r²SCAN run on ZnInGa3 [#107] finished: ρ × λ (worst axis) = 16.0 ×10⁻¹⁶ Ω m²